Compound  Space group  Method  Remark  Result
HfRh<sub>3</sub>  Pm-3m, #221  DFT-PBE  -  incompressibility 220 GPa
B2 ScCu  -  DFT-PBEsol  doubtful  Fermi-surface average of v<sub>F</sub> 4.979 10⁵ m/s